Computed values

r²SCAN gives CaPd8Zn4 (I4/mmm) an energy above hull of 42 meV/atom, a cohesive energy of 3.67 eV/atom, a states at Fermi level of 0.31 per eV per atom, an unenhanced Sommerfeld coefficient of 9.5 mJ/(mol K²) and a density of 9.50 g/cm³.

r2SCAN+rVV10 predicts that La₅InTe₄ (No. 87) has an energy above hull of 0.0 meV/atom, a cohesive energy of 4.99 eV/atom, a states at Fermi level of 0.45 per eV per atom, an unenhanced Sommerfeld coefficient of 10.6 mJ/(mol K²), a density of 6.41 g/cm³ and a formation energy with spin-orbit coupling of -1.611 eV/atom.

r²SCAN gives Er5Pt2Bi (I4/mcm) (remark: 4f levels left out) an energy above hull of 14 meV/atom, a states at Fermi level of 0.73 per eV per atom, an unenhanced Sommerfeld coefficient of 13.84 mJ/(mol K²), a density of 11.85 g/cm³ and a formation energy with spin-orbit coupling of -1.051 eV/atom.

r²SCAN predicts that Y₃ScRu₄ (No. 123) has an energy above hull of 48 meV/atom, a cohesive energy of 5.53 eV/atom, a states at Fermi level of 0.67 per eV per atom, an unenhanced Sommerfeld coefficient of 12.56 mJ/(mol K²) and a density of 7.95 g/cm³.